When magnesium vanadium oxide (MgV4O10) in Amm2 is calculated with r2SCAN+U, the vibrational entropy (50 K) is 21 J/(mol K), the vibrational entropy (100 K) is 69 J/(mol K), the vibrational entropy (200 K) is 176 J/(mol K), the vibrational entropy (298 K) is 272 J/(mol K), the vibrational entropy (600 K) is 486 J/(mol K) and the vibrational entropy (1000 K) is 664 J/(mol K). When Ba3Zr2S7 in P42/mnm is calculated with r2SCAN+rVV10, the vibrational entropy (50 K) is 66 J/(mol K), the vibrational entropy (100 K) is 170 J/(mol K), the vibrational entropy (200 K) is 330 J/(mol K), the vibrational entropy (298 K) is 438 J/(mol K), the vibrational entropy (600 K) is 640 J/(mol K) and the vibrational entropy (1000 K) is 791 J/(mol K). When BaGeV2O8 in P-3 is calculated with r2SCAN meta-GGA, the vibrational entropy (50 K) is 23 J/(mol K), the vibrational entropy (100 K) is 70 J/(mol K), the vibrational entropy (200 K) is 164 J/(mol K), the vibrational entropy (298 K) is 242 J/(mol K), the vibrational entropy (600 K) is 415 J/(mol K) and the vibrational entropy (1000 K) is 558 J/(mol K). When copper indium zirconium sulfide (CuInZrS3) in P21/m is calculated with r2SCAN meta-GGA, the vibrational entropy (50 K) is 36.6 J/(mol K), the vibrational entropy (100 K) is 84.6 J/(mol K), the vibrational entropy (200 K) is 162.6 J/(mol K), the vibrational entropy (298 K) is 216.0 J/(mol K), the vibrational entropy (600 K) is 316.8 J/(mol K) and the vibrational entropy (1000 K) is 392.4 J/(mol K). When Cu2 Hg1 S1 Sn1 Te3 in Cm is calculated with r2SCAN+rVV10, the vibrational entropy (50 K) is 68.0 J/(mol K), the vibrational entropy (100 K) is 151.2 J/(mol K), the vibrational entropy (200 K) is 268.0 J/(mol K), the vibrational entropy (298 K) is 343.2 J/(mol K), the vibrational entropy (600 K) is 479.2 J/(mol K) and the vibrational entropy (1000 K) is 580.8 J/(mol K). We ran r2SCAN meta-GGA on orthorhombic cobalt diselenide (CoSe2) and found that its vibrational entropy (50 K) is 6.0 J/(mol K), its vibrational entropy (100 K) is 26.7 J/(mol K), its vibrational entropy (200 K) is 66.0 J/(mol K), its vibrational entropy (298 K) is 93.0 J/(mol K), its vibrational entropy (600 K) is 143.4 J/(mol K) and its vibrational entropy (1000 K) is 181.5 J/(mol K). In the lab, CoSe2 (Pa-3) shows a standard entropy of 97.2 J/(mol K) (298 K, slightly extrapolated from data up to 282 K, read from graph). When Ba3CaPdO6 in R-3c is calculated with r2SCAN meta-GGA, the vibrational entropy (50 K) is 23 J/(mol K), the vibrational entropy (100 K) is 78 J/(mol K), the vibrational entropy (200 K) is 186 J/(mol K), the vibrational entropy (298 K) is 272 J/(mol K), the vibrational entropy (600 K) is 447 J/(mol K) and the vibrational entropy (1000 K) is 583 J/(mol K). When rubidium silver niobium selenide (Rb2AgNbSe4) in Fddd is calculated with r2SCAN+rVV10, the vibrational entropy (50 K) is 78.4 J/(mol K), the vibrational entropy (100 K) is 168.0 J/(mol K), the vibrational entropy (200 K) is 285.6 J/(mol K), the vibrational entropy (298 K) is 360.0 J/(mol K), the vibrational entropy (600 K) is 496.8 J/(mol K) and the vibrational entropy (1000 K) is 597.6 J/(mol K). We ran r2SCAN+U on CuFe2(AsO4)2(OH)2 in P-1 and found that its vibrational entropy (50 K) is 17 J/(mol K), its vibrational entropy (100 K) is 68 J/(mol K), its vibrational entropy (200 K) is 184 J/(mol K), its vibrational entropy (298 K) is 286 J/(mol K), its vibrational entropy (600 K) is 517 J/(mol K) and its vibrational entropy (1000 K) is 712 J/(mol K). We ran r2SCAN meta-GGA on barium praseodymium scandium oxide (BaPr2Sc2O7) in P42/mnm and found that its vibrational entropy (50 K) is 19 J/(mol K), its vibrational entropy (100 K) is 71 J/(mol K), its vibrational entropy (200 K) is 181 J/(mol K), its vibrational entropy (298 K) is 271 J/(mol K), its vibrational entropy (600 K) is 458 J/(mol K) and its vibrational entropy (1000 K) is 606 J/(mol K). When barium indium aluminum telluride (Ba2InAlTe5) in Cmc21 is calculated with r2SCAN+rVV10, the vibrational entropy (50 K) is 86.4 J/(mol K), the vibrational entropy (100 K) is 192.6 J/(mol K), the vibrational entropy (200 K) is 329.4 J/(mol K), the vibrational entropy (298 K) is 414.9 J/(mol K), the vibrational entropy (600 K) is 568.8 J/(mol K) and the vibrational entropy (1000 K) is 683.1 J/(mol K). We ran r2SCAN meta-GGA on Ba1 F6 Ge2 in C2/c and found that its vibrational entropy (50 K) is 41.4 J/(mol K), its vibrational entropy (100 K) is 107.1 J/(mol K), its vibrational entropy (200 K) is 210.6 J/(mol K), its vibrational entropy (298 K) is 285.3 J/(mol K), its vibrational entropy (600 K) is 431.1 J/(mol K) and its vibrational entropy (1000 K) is 543.6 J/(mol K). When MnInHfS3 in Cmcm is calculated with r2SCAN meta-GGA, the vibrational entropy (50 K) is 36.0 J/(mol K), the vibrational entropy (100 K) is 85.2 J/(mol K), the vibrational entropy (200 K) is 162.6 J/(mol K), the vibrational entropy (298 K) is 216.0 J/(mol K), the vibrational entropy (600 K) is 316.8 J/(mol K) and the vibrational entropy (1000 K) is 391.8 J/(mol K). When zinc manganese oxide (Zn3Mn9O16) in P-4m2 is calculated with r2SCAN+U, the vibrational entropy (50 K) is 22 J/(mol K), the vibrational entropy (100 K) is 104 J/(mol K), the vibrational entropy (200 K) is 314 J/(mol K), the vibrational entropy (298 K) is 504 J/(mol K), the vibrational entropy (600 K) is 924 J/(mol K) and the vibrational entropy (1000 K) is 1266 J/(mol K). When lanthanum beryllate (La2Be2O5) in C2/c is calculated with r2SCAN meta-GGA, the vibrational entropy (50 K) is 12.6 J/(mol K), the vibrational entropy (100 K) is 44.1 J/(mol K), the vibrational entropy (200 K) is 108.0 J/(mol K), the vibrational entropy (298 K) is 164.7 J/(mol K), the vibrational entropy (600 K) is 293.4 J/(mol K) and the vibrational entropy (1000 K) is 401.4 J/(mol K). We ran r2SCAN meta-GGA on cubic K2LiAlF6 in Fm-3m and found that its vibrational entropy (50 K) is 12 J/(mol K), its vibrational entropy (100 K) is 55 J/(mol K), its vibrational entropy (200 K) is 151 J/(mol K), its vibrational entropy (298 K) is 228 J/(mol K), its vibrational entropy (600 K) is 386 J/(mol K) and its vibrational entropy (1000 K) is 509 J/(mol K). When Cu2 Mn1 Se4 Si1 in Pmn21 is calculated with r2SCAN meta-GGA, the vibrational entropy (50 K) is 39.2 J/(mol K), the vibrational entropy (100 K) is 106.4 J/(mol K), the vibrational entropy (200 K) is 211.2 J/(mol K), the vibrational entropy (298 K) is 282.4 J/(mol K), the vibrational entropy (600 K) is 416.8 J/(mol K) and the vibrational entropy (1000 K) is 517.6 J/(mol K). When Cd2 Na4 O10 Si3 in C2/c is calculated with r2SCAN meta-GGA, the vibrational entropy (50 K) is 30 J/(mol K), the vibrational entropy (100 K) is 106 J/(mol K), the vibrational entropy (200 K) is 258 J/(mol K), the vibrational entropy (298 K) is 384 J/(mol K), the vibrational entropy (600 K) is 657 J/(mol K) and the vibrational entropy (1000 K) is 884 J/(mol K). We ran r2SCAN+rVV10 on As1 F1 O1 in Cc and found that its vibrational entropy (50 K) is 13.5 J/(mol K), its vibrational entropy (100 K) is 30.9 J/(mol K), its vibrational entropy (200 K) is 59.1 J/(mol K), its vibrational entropy (298 K) is 80.7 J/(mol K), its vibrational entropy (600 K) is 126.3 J/(mol K) and its vibrational entropy (1000 K) is 162.9 J/(mol K). When potassium silver oxide (KAgO) in I4/mmm is calculated with r2SCAN meta-GGA, the vibrational entropy (50 K) is 14.4 J/(mol K), the vibrational entropy (100 K) is 38.7 J/(mol K), the vibrational entropy (200 K) is 75.3 J/(mol K), the vibrational entropy (298 K) is 100.5 J/(mol K), the vibrational entropy (600 K) is 149.7 J/(mol K) and the vibrational entropy (1000 K) is 187.2 J/(mol K). We ran r2SCAN meta-GGA on lanthanum yttrium oxide (LaYO3) in P21/m and found that its vibrational entropy (50 K) is 8.5 J/(mol K), its vibrational entropy (100 K) is 31.0 J/(mol K), its vibrational entropy (200 K) is 77.5 J/(mol K), its vibrational entropy (298 K) is 115.5 J/(mol K), its vibrational entropy (600 K) is 194.0 J/(mol K) and its vibrational entropy (1000 K) is 255.5 J/(mol K). We ran r2SCAN+rVV10 on C3H5N9 in P-1 and found that its vibrational entropy (50 K) is 22 J/(mol K), its vibrational entropy (100 K) is 60 J/(mol K), its vibrational entropy (200 K) is 122 J/(mol K), its vibrational entropy (298 K) is 178 J/(mol K), its vibrational entropy (600 K) is 328 J/(mol K) and its vibrational entropy (1000 K) is 484 J/(mol K). When barium monogermanide (BaGe) in Cmcm is calculated with r2SCAN meta-GGA, the vibrational entropy (50 K) is 15.8 J/(mol K), the vibrational entropy (100 K) is 40.0 J/(mol K), the vibrational entropy (200 K) is 71.2 J/(mol K), the vibrational entropy (298 K) is 90.6 J/(mol K), the vibrational entropy (600 K) is 125.0 J/(mol K) and the vibrational entropy (1000 K) is 150.4 J/(mol K). We ran r2SCAN meta-GGA on calcium silver fluoride (Ca2AgF6) in P-1 and found that its vibrational entropy (50 K) is 14.4 J/(mol K), its vibrational entropy (100 K) is 58.5 J/(mol K), its vibrational entropy (200 K) is 153.9 J/(mol K), its vibrational entropy (298 K) is 227.7 J/(mol K), its vibrational entropy (600 K) is 374.4 J/(mol K) and its vibrational entropy (1000 K) is 486.9 J/(mol K). We ran r2SCAN meta-GGA on H1 Na1 O7 P2 Zn1 in P-1 and found that its vibrational entropy (50 K) is 13 J/(mol K), its vibrational entropy (100 K) is 53 J/(mol K), its vibrational entropy (200 K) is 132 J/(mol K), its vibrational entropy (298 K) is 199 J/(mol K), its vibrational entropy (600 K) is 352 J/(mol K) and its vibrational entropy (1000 K) is 486 J/(mol K). We ran r2SCAN meta-GGA on Na2 O7 Si2 Zn2 in Ama2 and found that its vibrational entropy (50 K) is 16 J/(mol K), its vibrational entropy (100 K) is 65 J/(mol K), its vibrational entropy (200 K) is 165 J/(mol K), its vibrational entropy (298 K) is 248 J/(mol K), its vibrational entropy (600 K) is 433 J/(mol K) and its vibrational entropy (1000 K) is 588 J/(mol K). When the Ba-Pd-Sn compound BaPdSn3 in I4mm is calculated with r2SCAN meta-GGA, the vibrational entropy (50 K) is 38.0 J/(mol K), the vibrational entropy (100 K) is 97.5 J/(mol K), the vibrational entropy (200 K) is 175.0 J/(mol K), the vibrational entropy (298 K) is 223.5 J/(mol K), the vibrational entropy (600 K) is 309.5 J/(mol K) and the vibrational entropy (1000 K) is 373.0 J/(mol K). We ran r2SCAN meta-GGA on silver chromate (Ag2CrO4) in Fd-3m and found that its vibrational entropy (50 K) is 31.5 J/(mol K), its vibrational entropy (100 K) is 77.7 J/(mol K), its vibrational entropy (200 K) is 149.1 J/(mol K), its vibrational entropy (298 K) is 201.6 J/(mol K), its vibrational entropy (600 K) is 308.0 J/(mol K) and its vibrational entropy (1000 K) is 392.7 J/(mol K). Experiment gives Ag2CrO4 (Pnma) a standard entropy of 51.8 cal/(mol K) (298 K). We ran r2SCAN meta-GGA on the La-Pd-Sn compound LaPdSn in P-62m and found that its vibrational entropy (50 K) is 20.1 J/(mol K), its vibrational entropy (100 K) is 55.8 J/(mol K), its vibrational entropy (200 K) is 102.6 J/(mol K), its vibrational entropy (298 K) is 131.4 J/(mol K), its vibrational entropy (600 K) is 183.0 J/(mol K) and its vibrational entropy (1000 K) is 221.1 J/(mol K). We ran r2SCAN meta-GGA on gadolinium bismuth oxide (Gd3Bi5O12) in I-43m and found that its vibrational entropy (50 K) is 64 J/(mol K), its vibrational entropy (100 K) is 180 J/(mol K), its vibrational entropy (200 K) is 380 J/(mol K), its vibrational entropy (298 K) is 534 J/(mol K), its vibrational entropy (600 K) is 848 J/(mol K) and its vibrational entropy (1000 K) is 1094 J/(mol K). When ahlfeldite (NiSeO3·2H2O) is calculated with r2SCAN+U, the vibrational entropy (50 K) is 10 J/(mol K), the vibrational entropy (100 K) is 40 J/(mol K), the vibrational entropy (200 K) is 106 J/(mol K), the vibrational entropy (298 K) is 161 J/(mol K), the vibrational entropy (600 K) is 289 J/(mol K) and the vibrational entropy (1000 K) is 403 J/(mol K). Measurements on it find a standard entropy of 196.27 J/(mol K) for NiSeO3(H2O)2 (298 K, derived from formation enthalpy and Gibbs energy). When gadolinium aluminate perovskite (GdAlO3) in Pnma is calculated with r2SCAN meta-GGA, the vibrational entropy (50 K) is 5.0 J/(mol K), the vibrational entropy (100 K) is 19.0 J/(mol K), the vibrational entropy (200 K) is 53.0 J/(mol K), the vibrational entropy (298 K) is 85.5 J/(mol K), the vibrational entropy (600 K) is 158.5 J/(mol K) and the vibrational entropy (1000 K) is 219.0 J/(mol K).